We ran r2SCAN on Sr19V12O49 (space group P3) (NSP calculation) and found that its calculated smallest direct gap is 2.26 eV. When CsMg4P3 (space group P4/mmm) is calculated with HSE06, the calculated smallest direct gap is 2.11 eV.